## Al₂InLa₉ [P4/mmm]
r²SCAN results
formation energy relative to the convex hull: 29 meV per atom
crystal binding energy relative to isolated atoms: 4.02 eV per atom
total density of states (TDOS) at EF: 1.41 per eV per atom
bare linear specific-heat coefficient γb: 39.8 mJ/(mol K²)
calculated density: 6.21 g/cm^3

## Zn₂Ca₅N [Pnma]
r²SCAN results
formation energy relative to the convex hull: 67 meV per atom
crystal binding energy relative to isolated atoms: 2.66 eV per atom
total density of states (TDOS) at EF: 0.43 per eV per atom
bare linear specific-heat coefficient γb: 8.16 mJ/(mol K²)
calculated density: 2.74 g/cm^3

## Al₂CaBa₂P₄ [C2/m]
r2SCAN+rVV10 results
CV at 50 K: 53.1 J/(mol K)
CV at 100 K: 117.9 J/(mol K)
CV at 200 K: 181.8 J/(mol K)
CV at 298 K: 202.5 J/(mol K)
CV at 600 K: 218.7 J/(mol K)
CV at 1000 K: 222.3 J/(mol K)

## Ra₄TeI₅ [Immm]
r2SCAN+rVV10 results
formation energy relative to the convex hull: 87 meV per atom
crystal binding energy relative to isolated atoms: 3.51 eV per atom
total density of states (TDOS) at EF: 0.34 per eV per atom
bare linear specific-heat coefficient γb: 8.1 mJ/(mol K²)
calculated density: 5.50 g/cm^3
SOC-corrected formation energy: -1.846 eV per atom

## RhMnYGe₂ [I-4m2]
r²SCAN results
formation energy relative to the convex hull: 0.0 meV per atom
crystal binding energy relative to isolated atoms: 4.92 eV per atom
total density of states (TDOS) at EF: 0.35 per eV per atom
bare linear specific-heat coefficient γb: 4.15 mJ/(mol K²)
calculated density: 7.43 g/cm^3

## GaPd₃Sr₂Ge₄ [P-4m2]
r²SCAN results
formation energy relative to the convex hull: 32 meV per atom
crystal binding energy relative to isolated atoms: 4.07 eV per atom
total density of states (TDOS) at EF: 0.41 per eV per atom
bare linear specific-heat coefficient γb: 9.7 mJ/(mol K²)
calculated density: 7.11 g/cm^3

## TiBr₂Cl [Amm2], biaxially strained by -1% in the (100) plane
PBEsol+DMFT results
Sommerfeld coefficient γ: 16.100 mJ/(mol K²)

## Cr2O2(PO4)(P2O7) [P21/c]
r2SCAN+U results
formation energy relative to the convex hull: 97 meV per atom
total density of states (TDOS) at EF: 0.14 per eV per atom
bare linear specific-heat coefficient γb: 6.1 mJ/(mol K²)
calculated density: 3.01 g/cm^3

## MgAg₂SiSe₄ [I-42m]
r2SCAN+rVV10, harmonic, at constant volume results
lattice specific heat at 298 K in the harmonic approximation (r2SCAN): 185.6 J/(mol K)

## AlGaO₃ [Pna2₁]
r²SCAN results
CV at 50 K: 6.5 J/(mol K)
CV at 100 K: 26.0 J/(mol K)
CV at 200 K: 62.5 J/(mol K)
CV at 298 K: 85.5 J/(mol K)
CV at 600 K: 112.0 J/(mol K)
CV at 1000 K: 120.0 J/(mol K)

## BiPd₂La [Pmmn]
r²SCAN results
formation energy relative to the convex hull: 76 meV per atom
crystal binding energy relative to isolated atoms: 4.41 eV per atom
total density of states (TDOS) at EF: 0.21 per eV per atom
bare linear specific-heat coefficient γb: 2.00 mJ/(mol K²)
calculated density: 10.12 g/cm^3
SOC-corrected formation energy: -0.772 eV per atom

## Au₄Cu₅Pt [P4/mmm]
r²SCAN results
formation energy relative to the convex hull: 6 meV per atom
crystal binding energy relative to isolated atoms: 3.97 eV per atom
total density of states (TDOS) at EF: 0.29 per eV per atom
bare linear specific-heat coefficient γb: 6.9 mJ/(mol K²)
calculated density: 15.12 g/cm^3
SOC-corrected formation energy: -0.094 eV per atom